Calculated properties

K2SnI2Cl2 in C2/m was studied in r2SCAN+rVV10, where its field gradient Vzz (I) equals -21.0 ×10²¹ V/m², its field gradient's asymmetry (I) equals 0.04, its quadrupole coupling size (I) equals 349 MHz, its highest NQR line (I) equals 105 MHz, its field gradient Vzz (Cl) equals 5.99 ×10²¹ V/m² and its field gradient's asymmetry (Cl) equals 0.09. Within r2SCAN+U, NiCaLiF<sub>6</sub> in P-31c, no. 163 is found to have a field gradient Vzz (Li) of -0.011 ×10²¹ V/m², a field gradient's asymmetry (Li) of 0.00, a quadrupole coupling size (Li) of 0.010 MHz, a highest NQR line (Li) of 0.005 MHz, a field gradient Vzz (Ca) of -1.11 ×10²¹ V/m² and a field gradient's asymmetry (Ca) of 0.00. V12Ga3As in Pmmm was studied in r2SCAN, where its field gradient Vzz (As) equals -1.13 ×10²¹ V/m², its field gradient's asymmetry (As) equals 0.03, its quadrupole coupling size (As) equals 8.47 MHz and its highest NQR line (As) equals 4.23 MHz. Ta<sub>6</sub>Fe<sub>2</sub>Ba<sub>3</sub>O<sub>21</sub> in C2/c, no. 15 was studied in r2SCAN+U, where its field gradient Vzz (Fe) equals 1.67 ×10²¹ V/m² and its field gradient's asymmetry (Fe) equals 0.72. Within r2SCAN, Ag<sub>5</sub>OF<sub>4</sub> in I4/m, no. 87 is found to have a field gradient Vzz (O) of -3.60 ×10²¹ V/m², a field gradient's asymmetry (O) of 0.00, a quadrupole coupling size (O) of 2.23 MHz, a highest NQR line (O) of 0.669 MHz, a field gradient Vzz (F) of 1.95 ×10²¹ V/m² and a field gradient's asymmetry (F) of 0.93. LaCoIr in C2/m was studied in r2SCAN, where its field gradient Vzz (La) equals -3.28 ×10²¹ V/m², its quadrupole coupling size (La) equals 16.4 MHz, its highest NQR line (La) equals 3.48 MHz, its field gradient Vzz (Co) equals -3.29 ×10²¹ V/m² and its field gradient's asymmetry (Co) equals 0.60. Within r2SCAN, ordered Sr<sub>0.25</sub>Ca<sub>0.75</sub>SnO<sub>3</sub> in Pm, no. 6 is found to have a field gradient Vzz (Sr) of -5.07 ×10²¹ V/m², a field gradient's asymmetry (Sr) of 0.44, a quadrupole coupling size (Sr) of 37.4 MHz and a highest NQR line (Sr) of 6.13 MHz. Within r2SCAN+rVV10, UOBr<sub>2</sub> in Cm, no. 8 is found to have a field gradient Vzz (O) of -2.68 ×10²¹ V/m², a field gradient's asymmetry (O) of 0.23, a quadrupole coupling size (O) of 1.66 MHz and a highest NQR line (O) of 0.492 MHz. CaAg2GeSe4 in I222 was studied in r2SCAN+rVV10, where its field gradient Vzz (Ag) equals 12.2 ×10²¹ V/m², its field gradient's asymmetry (Ag) equals 0.92, its field gradient Vzz (Ca) equals -2.37 ×10²¹ V/m², its field gradient's asymmetry (Ca) equals 0.02, its quadrupole coupling size (Ca) equals 2.34 MHz and its highest NQR line (Ca) equals 0.501 MHz. Within r2SCAN+rVV10, CsTlMgBr4 in P21/m is found to have a field gradient Vzz (Mg) of -0.28 ×10²¹ V/m², a field gradient's asymmetry (Mg) of 0.64, a quadrupole coupling size (Mg) of 1.36 MHz and a highest NQR line (Mg) of 0.382 MHz. Within r2SCAN, TaLi<sub>2</sub>NaO<sub>4</sub> in I-42m, no. 121 is found to have a field gradient Vzz (O) of -0.36 ×10²¹ V/m², a field gradient's asymmetry (O) of 0.62, a quadrupole coupling size (O) of 0.221 MHz and a highest NQR line (O) of 0.062 MHz. Within r2SCAN, Mg2Co3Sb in R-3m is found to have a field gradient Vzz (Mg) of -0.83 ×10²¹ V/m², a field gradient's asymmetry (Mg) of 0.00, a quadrupole coupling size (Mg) of 4.00 MHz, a highest NQR line (Mg) of 1.20 MHz, a field gradient Vzz (Co) of -2.93 ×10²¹ V/m² and a field gradient's asymmetry (Co) of 0.60. Within r2SCAN, MgZrTi2C in P4/mmm is found to have a field gradient Vzz (Mg) of 0.22 ×10²¹ V/m², a field gradient's asymmetry (Mg) of 0.07, a quadrupole coupling size (Mg) of 1.04 MHz, a highest NQR line (Mg) of 0.312 MHz, a field gradient Vzz (Zr) of -20.0 ×10²¹ V/m² and a field gradient's asymmetry (Zr) of 0.01. KGdTe2O8 in Cmcm was studied in r2SCAN, where its field gradient Vzz (K) equals -2.86 ×10²¹ V/m², its field gradient's asymmetry (K) equals 0.48, its quadrupole coupling size (K) equals 4.16 MHz, its highest NQR line (K) equals 2.16 MHz, its field gradient Vzz (Gd) equals -5.29 ×10²¹ V/m² and its field gradient's asymmetry (Gd) equals 0.50. Cu<sub>2</sub>Ca<sub>3</sub>O<sub>4</sub>Cl<sub>2</sub> in I4/mmm, no. 139 was studied in r2SCAN+U, where its field gradient Vzz (Cu) equals -5.79 ×10²¹ V/m², its field gradient's asymmetry (Cu) equals 0.00, its quadrupole coupling size (Cu) equals 30.8 MHz, its highest NQR line (Cu) equals 15.4 MHz, its field gradient Vzz (O) equals 9.91 ×10²¹ V/m² and its field gradient's asymmetry (O) equals 0.31. Within r2SCAN, Pd<sub>12</sub>La<sub>2</sub>P<sub>7</sub> in P-3, no. 147 is found to have a field gradient Vzz (La) of -0.83 ×10²¹ V/m², a field gradient's asymmetry (La) of 0.00, a quadrupole coupling size (La) of 4.13 MHz and a highest NQR line (La) of 0.884 MHz. GaY<sub>5</sub>Te<sub>4</sub> in I4/m, no. 87 was studied in r2SCAN+rVV10, where its field gradient Vzz (Ga) equals 3.13 ×10²¹ V/m², its field gradient's asymmetry (Ga) equals 0.00, its quadrupole coupling size (Ga) equals 12.9 MHz, its highest NQR line (Ga) equals 6.46 MHz, its field gradient Vzz (Te) equals 4.26 ×10²¹ V/m² and its field gradient's asymmetry (Te) equals 0.16. potassium silver carbonate in Pcca, no. 54 was studied in r2SCAN, where its field gradient Vzz (K) equals 0.97 ×10²¹ V/m², its field gradient's asymmetry (K) equals 0.39, its quadrupole coupling size (K) equals 1.41 MHz, its highest NQR line (K) equals 0.722 MHz, its field gradient Vzz (Ag) equals -17.9 ×10²¹ V/m² and its field gradient's asymmetry (Ag) equals 0.00. Within r2SCAN+U+rVV10, manganese(II) bromide in R-3m, no. 166 is found to have a field gradient Vzz (Mn) of 0.33 ×10²¹ V/m², a field gradient's asymmetry (Mn) of 0.00, a quadrupole coupling size (Mn) of 2.60 MHz, a highest NQR line (Mn) of 0.781 MHz, a field gradient Vzz (Br) of -3.26 ×10²¹ V/m² and a field gradient's asymmetry (Br) of 0.00. Within r2SCAN, CuPt<sub>5</sub>Pd<sub>2</sub> in I4/mmm, no. 139 is found to have a field gradient Vzz (Cu) of 0.17 ×10²¹ V/m², a field gradient's asymmetry (Cu) of 0.00, a quadrupole coupling size (Cu) of 0.923 MHz and a highest NQR line (Cu) of 0.461 MHz. Within r2SCAN+U, MoZnCu<sub>2</sub>La<sub>4</sub>O<sub>12</sub> in C2/m, no. 12 is found to have a field gradient Vzz (Cu) of -8.67 ×10²¹ V/m², a field gradient's asymmetry (Cu) of 0.35, a quadrupole coupling size (Cu) of 46.1 MHz, a highest NQR line (Cu) of 23.5 MHz, a field gradient Vzz (Zn) of -15.9 ×10²¹ V/m² and a field gradient's asymmetry (Zn) of 0.80. Within r2SCAN, Sn<sub>3</sub>AlAg<sub>12</sub> in P4/mmm, no. 123 is found to have a field gradient Vzz (Al) of -0.12 ×10²¹ V/m², a field gradient's asymmetry (Al) of 0.00, a quadrupole coupling size (Al) of 0.424 MHz and a highest NQR line (Al) of 0.127 MHz. Zn<sub>3</sub>RhNi<sub>2</sub>Zr<sub>3</sub> in P-62m, no. 189 was studied in r2SCAN, where its field gradient Vzz (Zr) equals -2.34 ×10²¹ V/m², its field gradient's asymmetry (Zr) equals 0.15, its quadrupole coupling size (Zr) equals 9.95 MHz, its highest NQR line (Zr) equals 2.97 MHz, its field gradient Vzz (Ni) equals 6.66 ×10²¹ V/m² and its field gradient's asymmetry (Ni) equals 0.00. Within r2SCAN, AlAg<sub>5</sub>Ca<sub>6</sub> in Immm, no. 71 is found to have a field gradient Vzz (Al) of 0.63 ×10²¹ V/m², a field gradient's asymmetry (Al) of 0.06, a quadrupole coupling size (Al) of 2.23 MHz and a highest NQR line (Al) of 0.670 MHz.